tetragonal dicobalt germanide (P4/nmm, tetragonal)
functional: r2SCAN meta-GGA
cobalt 3d density of states at the Fermi energy per eV per cobalt atom: 0.85
germanium 4s density of states at the Fermi energy per eV per germanium atom: 0.042
germanium 4p density of states at the Fermi energy per eV per germanium atom: 0.27